Q: What does DFT (r2SCAN) give for orthorhombic HfFeSi$_2$ (Immm, #71) (remark: the magnetic order is undecided)?
A: The total magnetic moment per formula unit is 0.00 μB.

Task: estimate the DFT (r2SCAN) result for cubic LaAlF$_6$ (Fm$\bar{3}$m, #225).
Answer: net magnetic moment 0.00 μB per formula unit

Task: estimate the DFT (r2SCAN) result for FeN (I4/mmm).
Answer: net magnetic moment 0.00 μB/formula unit

Task: estimate the DFT (r2SCAN) result for tetragonal LiPdH (P4/mmm, #123).
Answer: total magnetic moment 0.00 μB/formula unit